Crystal	Symmetry	Functional	Calculated optical absorption onset relative to Eg [eV]	Direct optical absorption onset E_onset at 10 μm⁻¹ [eV]	Direct absorption coefficient at 589 nm [per μm]	Photovoltaic efficiency limit of a 0.5 μm film from direct optical transitions [%]
CaAgSF	No. 129	r²SCAN shifted to the HSE06 gap	0.03	3.91	0.00	15.0
Al5As2PSe3	No. 25	r²SCAN shifted to the HSE06 gap	1.46	3.92	0.015	3.0
V2WO6	P42/mnm	r²SCAN+U shifted to the HSE06 gap	0.13	2.53	0.00	15.1
K2PdBi2	No. 63	r²SCAN+rVV10 shifted to the HSE06 gap	0.23	0.98	54	19.0